DFT results

Crystal & Symmetry & Functional & Result \\
\hline
rhombohedral MgHf & R-3m & r²SCAN & volume of the unit cell (hexagonal axes) 273.4 Å³; number of formula units Z 6 \\
Hg6S5Se & P3m1 & Stillinger-Weber (force field) & volume of the unit cell 307.1 Å³; number of formula units Z 1 \\
LiZnBO3 & Cc & HSE & volume of the unit cell (Z = 4) 238.6 Å³; volume per atom 9.940 Å³ \\
Ba2TiPbO6 & P4/mmm & SevenNet-l3i5 (machine-learned potential) & volume of the unit cell 147.9 Å³; number of formula units Z 1 \\
tetragonal NaAlSnSe4 & I-4 & HSE & volume of the unit cell (Z = 2) 419.4 Å³ \\
CsRb2TcO4 & I-4 & GGA-PBEsol & volume of the unit cell (16 atoms) 351.6 Å³; volume per atom 21.97 Å³ \\
CuMgFeTiO5 & P21 & r²SCAN+U & volume of the unit cell (18 atoms) 202.7 Å³ \\
AlBNSb & P-6m2 & LDA & volume of the unit cell (Z = 1) 77.32 Å³ \\
triclinic CuSn(SO4)2 & P-1 & r²SCAN & volume of the unit cell (Z = 1) 142.6 Å³ \\
tetragonal RuPtCuAl3 & I4/mmm & GGA-PBEsol & volume of the unit cell (Z = 4) 319.4 Å³ \\
cubic Sr3CaAu & Pm-3m & r²SCAN & volume of the unit cell (5 atoms) 232.2 Å³ \\
tetragonal ordered PbS0.6Te0.4 & I4/mmm & r²SCAN & volume of the unit cell (20 atoms) 598.4 Å³; volume per atom 29.92 Å³ \\